Simulation summary

| compound | space group | method | result |
|---|---|---|---|
| Mg<sub>2</sub>SrI<sub>6</sub> | C2/m, No. 12 | r2SCAN+rVV10 | conventional cell volume (18 atoms) 688.3 Å³ |
| Ni<sub>3</sub>Gd<sub>2</sub>B<sub>3</sub>C<sub>2</sub> | P4/nmm, No. 129 | r²SCAN | unit-cell volume (Z = 2) 228.8 Å³ |
| Bi<sub>4</sub>SnHg<sub>3</sub>Na<sub>2</sub> | Cm, No. 8 | r²SCAN | volume of the unit cell 642.2 Å³; number of formula units Z 2 |
| Co<sub>2</sub>GeTe<sub>5</sub> | C2/m, No. 12 | r2SCAN+rVV10 | volume of the conventional unit cell 783.0 Å³; number of formula units Z 4 |
| Ag<sub>3</sub>Mg<sub>3</sub>Sc<sub>4</sub> | Cmmm, No. 65 | r²SCAN | conventional cell volume 416.8 Å³; number of atoms in the cell 20 |
| V<sub>2</sub>Ac<sub>2</sub>YN<sub>6</sub> | I4/mmm, No. 139 | r²SCAN | unit cell volume (Z = 2) 304.7 Å³; volume per atom 13.85 Å³ |
| Al<sub>3</sub>Ga<sub>2</sub>N<sub>5</sub> | C2/m, No. 12 | r²SCAN | unit cell volume 174.1 Å³; number of formula units Z 2 |
| Sr3Cu4As4 | Immm | r²SCAN | unit cell volume 434.9 Å³; number of atoms in the cell 22 |
| CdHg<sub>4</sub>SeS<sub>4</sub> | C2, No. 5 | r²SCAN | volume of the unit cell 1007 Å³; number of atoms in the cell 40; volume per atom 25.18 Å³ |
| In<sub>3</sub>AlN<sub>4</sub> | Pmm2, No. 25 | LDA | unit cell volume 118.3 Å³; number of atoms in the cell 8; volume per atom 14.79 Å³ |
| Pd<sub>2</sub>CaAs<sub>2</sub> | I4/mmm, No. 139 | GGA-PBEsol | cell volume 185.8 Å³; number of formula units Z 2 |
| Al<sub>8</sub>Mn<sub>4</sub>Y | I4/mmm, No. 139 | r²SCAN | conventional cell volume (Z = 2) 402.2 Å³ |
| Mo2P4TaW | Pmm2 | GGA-PBE | cell volume V (8 atoms) 119.3 Å³ |
| Rh<sub>4</sub>YCe<sub>3</sub>P<sub>4</sub> | C2, No. 5 | r²SCAN | conventional cell volume 455.7 Å³; number of formula units Z 2 |
| Cu<sub>2</sub>B<sub>2</sub>S<sub>3</sub> | C2/m, No. 12 | GGA-PBE | unit cell volume 432.3 Å³; number of atoms in the cell 28 |
| Os<sub>2</sub>PbO<sub>6</sub> | P-31m, No. 162 | r²SCAN | unit-cell volume 125.6 Å³; number of atoms in the cell 9 |
| Sc<sub>2</sub>Rb<sub>2</sub>P<sub>2</sub>S | I4/mmm, No. 139 | r²SCAN | volume of the unit cell (Z = 2) 391.9 Å³; volume per atom 27.99 Å³ |
| HgLiFrPo<sub>2</sub> | Cmme, No. 67 | r2SCAN+rVV10 | volume of the conventional unit cell (20 atoms) 771.2 Å³; volume per atom 38.56 Å³ |
| PbSn<sub>4</sub>GeTe<sub>6</sub> | C2/m, No. 12 | r²SCAN | unit cell volume 763.6 Å³; number of atoms in the cell 24 |
| Sn<sub>2</sub>PbSrO<sub>6</sub> | Pmm2, No. 25 | MACE-MPA-0 (machine-learned potential) | conventional cell volume 141.1 Å³; number of atoms in the cell 10 |
| PtNiMn<sub>2</sub> | Pmmm, No. 47 | r²SCAN | cell volume (Z = 1) 53.44 Å³; volume per atom 13.36 Å³ |
| Cu<sub>2</sub>Mg<sub>2</sub>CaSi<sub>2</sub> | R-3m, No. 166 | r²SCAN | cell volume V (hexagonal axes) 376.7 Å³; number of atoms in the cell 21 |
| Co<sub>2</sub>CuNaCl<sub>6</sub> | C2/c, No. 15 | r2SCAN+U+rVV10 | unit cell volume (Z = 4) 932.8 Å³ |
| niobium(V) oxide | Pmmn, No. 59 | PET-MAD-S 1.6+D3(BJ) (machine-learned potential) | conventional cell volume (Z = 2) 194.9 Å³; volume per atom 13.92 Å³ |